Calculated properties

Compound; Symmetry; Theory; Bandgap calculated with spin–orbit coupling (SOC) [eV]
trigonal Cs3Ag2HgCl9; P-3m1; HSE06; 0.00